Simulation summary

crystal, space group, method, Hill shear modulus [GPa], VRH Young's modulus [GPa], stiffness matrix element C11 [GPa], stiffness matrix element C12 [GPa], stiffness matrix element C13 [GPa], stiffness matrix element C33 [GPa]
Hf-Au compound Hf5Au3, P4/mmm, PET-OMat-S (machine-learned potential), 44.98, 120.9, 182.3, 83.94, 117.4, 158.6